DFT results

| Crystal | Symmetry | System | Functional | Surface electron affinity (EA) [eV] |
|---|---|---|---|---|
| monoclinic CuTi2O2(PO4)2 | P21/c, monoclinic | (0 0 1) surface, Ti termination above O, from the bulk band edges | DFT-r2SCAN | 4.04 |
| orthorhombic ordered Ge0.25Si0.75 | Pmmn, orthorhombic | (0 0 1) surface, film thickness: 16.4 Å, termination: H | HSE12 | 3.49 |
| monoclinic BaIn2As2 | P2/m, monoclinic | (0 0 1) surface, In termination above As, from the bulk band edges | r²SCAN+rVV10 | 3.16 |
| CdZn2Te3 | Cc | (33-1) surface, ending in CdZn2Te3 over CdZn2Te3, from the bulk band edges | DFT-HSE06 | 3.65 |